DFT results

Al4 Bi4 Ga1 In1 P2 (Cm) by DFT-r2SCAN → ⟨d⟩ from the Bi site to its 4 NNs 2.740 Å